Calculated properties

With r2SCAN+rVV10, we obtain for Se2S (C2) an upper bound on the polarization switching barrier of 191 meV atom⁻¹, an upper bound on the polar well depth of 191 meV atom⁻¹ and an energy difference ΔE (non-polar reference minus polar structure) of 191 meV atom⁻¹.